| Compound | Space group | System | Method | Theoretical E_g [eV] | lab value |
|---|---|---|---|---|---|
| RhSr2O3 | Immm | - | HSE | 1.41 | - |
| AlF3 | Fd-3m | - | DD-r²SCANH | 15.55 | AlF3 (R-3c): band gap 11.0 eV (approximate value) |
| Nb14Ba13O42 | P-1 | - | HSE | 0.00 | - |
| AgScSe2O8 | C2/m | - | r²SCAN | 2.58 | - |
| NaZnMoF6 | P-31c | - | HSE | 4.23 | - |
| TiZn2Sb | I-4m2 | - | r²SCAN | 0.00 | - |
| ordered Zr0.25Ti0.75N | Cmmm | - | HSE | 0.00 | - |
| Sc2V4O9 | P2/c | - | r²SCAN+U | 1.04 | - |
| TaZrC | P31m | - | GGA-PBEsol | 0.00 | - |
| YGe2NbO8 | I-4 | lattice fixed to that of ScGe2NbO8 | HSE | 4.66 | - |
| Mg2CaCs3Cl9 | P-3m1 | - | r²SCAN+rVV10 | 5.77 | - |
| Cd2OSe | P4/nmm | - | LAK | 0.50 | - |
| Cd2BaLi2Ge2 | R-3m | ε_[1-100] = -2%, uniaxial | GGA-PBEsol | 0.00 | - |
| gamma-tellurium(IV) oxide | - | shear strain of +2.25% between the [010] and [100] directions | GGA-PBEsol | 2.88 | unstrained TeO2 (amorphous): optical gap 3.79 eV (UV optical absorption) |
| AuCo2S4 | Fd-3m | - | HSE | 0.00 | - |
| TiCl4 (titanic chloride) | P21/c | - | HSE | 4.63 | - |